Formula, Space group, System, Theory, Result
Ba3Fe2NbO9, P-3m1, -, HSE, computed band gap in one spin channel 2.58 eV
triclinic (BF3)(SOF2)(CF4)2, #1, gap: G0W0, G0W0@r2SCAN, computed minimum direct G0W0 band gap without excitonic effects 11.31 eV
L12 Pt3Ag(311) surface, #221, 5.9 Å film, r2SCAN+SOC, DOS within ~0.2 eV of E_F 1.071 states/eV per atom
monoclinic AuAlTe, #12, holes, HSE06 + SOC, 600 K Seebeck coefficient when doped to 1e+18 carriers per cubic centimeter -14 uV/K; 600 K Seebeck coefficient when doped to 1e+19 carriers per cubic centimeter -14 uV/K; 600 K Seebeck coefficient when doped to 1e+20 carriers per cubic centimeter -4 uV/K; 600 K Seebeck coefficient when doped to 1e+21 carriers per cubic centimeter 35 uV/K